r2SCAN+rVV10 predicts that orthorhombic GeVTe$_4$ (Cmc2$_1$) has a band-gap shift per unit pressure of 10.7 meV/GPa, a theoretical change in band gap per unit volumetric strain of -0.26 eV, a theoretical slope of the minimum direct gap vs. ln(V/V$_0$) of -0.28 eV, a fractional change in magnetic moment per fractional change in volume of 0.69 and a bulk modulus of 24.5 GPa. r²SCAN predicts that monoclinic Ag$_3$Zn (C2/m) has a minimum Ag–Zn interatomic distance of 2.75 Å. r²SCAN predicts that tetragonal AgZn$_2$BO$_4$ (I-42m) has a cell volume per atom of 10.4 A^3/atom. PBEsol gives Zr3Co4Ge4 (Immm) (-2.4% biaxial strain in the (001) plane) a cell volume per atom of 14.0 A^3/atom. r2SCAN+rVV10 predicts that rhombohedral Na$_2$AuAsI$_6$ (R3) has a mean Bader atomic volume of sodium of 10.1 Å^3, a mean Bader atomic volume of gold of 31.2 Å^3, a mean Bader atomic volume of arsenic of 19.0 Å^3 and a mean Bader atomic volume of iodine of 47.0 Å^3. r²SCAN predicts that La2ScGa (P21/m) has a La 5d projected DOS at the Fermi level (states/eV per La atom) of 0.67, a La 4f projected DOS at the Fermi level (states/eV per La atom) of 0.097, a Sc 3d projected DOS at the Fermi level (states/eV per Sc atom) of 0.80, a Ga 4s projected DOS at the Fermi level (states/eV per Ga atom) of 0.012 and a Ga 4p projected DOS at the Fermi level (states/eV per Ga atom) of 0.31. r²SCAN gives monoclinic BaN$_3$Br (P2$_1$/m) a strong-absorption edge at α = 10 × 10⁴ cm⁻¹ of 4.871 eV, a power reflection coefficient at 589 nm of 11.32 %, a refractive index at a wavelength of 589 nm of 2.014, an extinction coefficient k at 589 nm of 0.000, a refractive index at a wavelength of 193 nm of 1.418 and an extinction coefficient k at 193 nm of 0.939. r²SCAN gives EuCu4P3 (P4/mmm) a Eu 5d projected DOS at the Fermi level (states/eV per Eu atom) of 0.17, a Eu 4f projected DOS at the Fermi level (states/eV per Eu atom) of 0.58, a Cu 3d projected DOS at the Fermi level (states/eV per Cu atom) of 0.12 and a P 3p projected DOS at the Fermi level (states/eV per P atom) of 0.31. PBEsol gives δ-WN (P-6m2) (under biaxial strain of -1% in the (10-10) plane) a lowest ω$_{opt}$(Γ) (< 0 if imaginary) of 486.6 cm-1. r2SCAN+rVV10 predicts that cubic Sr$_2$AgSb (Fm-3m) has an elastic stiffness constant C$_{11}$ of 78.6 GPa, an elastic stiffness constant C$_{12}$ of 18.1 GPa and an elastic stiffness constant C$_{44}$ of 22.6 GPa. r²SCAN gives tetragonal Hf$_4$Rh$_3$Cu (I4/mmm) an interband ε$_2$ at 0.5 eV of 90, an interband ε$_2$ at 0.75 eV of 72, an interband ε$_2$ at 1 eV of 44, an interband ε$_2$ at 1.25 eV of 21, an interband ε$_2$ at 1.5 eV of 13 and an interband ε$_2$ at 2 eV of 9.3. r2SCAN+rVV10 predicts that rhombohedral Cs$_2$Re$_2$S$_5$ (R-3c) has an electric field gradient V$_{zz}$ at Cs of 9.29 ×10²¹ V/m², an asymmetry parameter of the electric field gradient at Cs of 0.78, a magnitude of e²qQ/h at the Cs site of 0.770 MHz, a highest pure quadrupole resonance frequency of cesium of 0.154 MHz, an electric field gradient V$_{zz}$ at Re of -10.8 ×10²¹ V/m² and an asymmetry parameter of the electric field gradient at Re of 0.04.